DFT results

Crystal & Symmetry & Method & Result \\
\hline
rock-salt sodium bromide & - & r²SCAN & conventional cell volume (8 atoms) 210.4 Å³ \\
LaYO2Te & #107 & SevenNet-l3i5 (machine-learned potential) & conventional cell volume 211.0 Å³; number of atoms in the cell 10 \\